Computed values

r2SCAN+rVV10 run on C10H14Cl4CoN4 (C2/c), neutral missing C atom (VC), 8f (0.01, 0.33, 0.39), under carbon-rich growth conditions finished: formation energy before relaxation = 8.42 eV, Δμ_tot = 0.0 Bohr magnetons
r2SCAN meta-GGA run on WGe2 (Pnma), neutral W vacancy, W-rich finished: formation energy before relaxation = 2.31 eV, Δμ_tot = 0.0 Bohr magnetons
r2SCAN meta-GGA run on α-ZnAl2S4, neutral missing Zn atom (VZn), Zn-rich finished: formation energy before relaxation = 4.63 eV, Δμ_tot = 2 Bohr magnetons
r2SCAN meta-GGA run on NiPdSi2 (P21/m), neutral Ni vacancy, Ni-rich finished: formation energy before relaxation = 2.11 eV, Δμ_tot = 0.0 Bohr magnetons
r2SCAN meta-GGA run on Y4Fe3B6 (C2/m), neutral Fe vacancy, site 2a at 0 0 0, Fe-rich finished: formation energy before relaxation = 1.51 eV, Δμ_tot = 2.1 Bohr magnetons
r2SCAN meta-GGA run on C14 MgCo2 (P63/mmc), neutral Mg vacancy, Mg-rich finished: formation energy before relaxation = 2.43 eV
r2SCAN meta-GGA run on orthorhombic-I ZrO2 (Pbca), neutral Zr vacancy, Zr-rich finished: formation energy before relaxation = 18.66 eV, Δμ_tot = 2 Bohr magnetons
r2SCAN meta-GGA run on PbTi2O6 (C2/m), neutral Pb vacancy, Pb-rich finished: formation energy before relaxation = 10.82 eV, Δμ_tot = 2 Bohr magnetons